Calculated properties

r2SCAN+rVV10 predicts that Ba3TiS5 [I4/mcm] has a square root of the c-axis mean-square displacement (MSD) of Ba at 298 K of 0.117 angstrom, a r.m.s. amplitude of thermal vibration of Ba transverse to the c-axis at T = 298 K of 0.105 angstrom, a square root of the c-axis mean-square displacement (MSD) of Ti at 298 K of 0.077 angstrom, a r.m.s. amplitude of thermal vibration of Ti transverse to the c-axis at T = 298 K of 0.092 angstrom, a square root of the c-axis mean-square displacement (MSD) of S at 298 K of 0.123 angstrom and a r.m.s. amplitude of thermal vibration of S transverse to the c-axis at T = 298 K of 0.121 angstrom.
r2SCAN+SOC gives hole-type charge carriers in TiS5 [Cmcm, #63] (remark: The undoped crystal's own electrons and holes change the coefficient by 10 μV/K or more up to 10¹⁹ per cm³ at 300 K, up to 10¹⁹ at 600 K and up to 10²⁰ at 900 K, and the second set's often at heavier doping and lower temperature too. Those values, of which some even have their sign reversed, hang on the gap, and on giving electrons and holes the same relaxation time. r2SCAN usually makes a gap too narrow. HSE06 gives these bands a gap of 0.06 eV) a thermopower at 600 K for a doping level of 1e+18 cm⁻³ of -9 uV/K, a thermopower at 600 K for a doping level of 1e+19 cm⁻³ of 29 uV/K and a thermopower at 600 K for a doping level of 1e+20 cm⁻³ of 75 uV/K.